| Crystal | Theory | Remark | Result |
|---|---|---|---|
| non-crystalline In0.48Sn0.2W0.2Zn0.12O1.84 | r2SCAN with HSE06's shift | a learned potential made the glass | calculated Tauc gap 3.280 eV; refractive index (633 nm) 2.058 |
| non-crystalline S0.59Ge0.23In0.18 | r2SCAN with HSE06's shift | a learned potential made the glass; this method failed a lab check: Tauc gap, between like materials | calculated Tauc gap 1.715 eV |
| amorphous Al72Zr17Si11 oxide | r2SCAN with HSE06's shift | a learned potential made the glass | calculated Tauc gap 5.622 eV; refractive index (633 nm) 1.749 |
| amorphous Pb50Te50 oxide | r2SCAN with HSE06's shift | a learned potential made the glass | calculated Tauc gap 3.44 eV; refractive index (633 nm) 2.211 |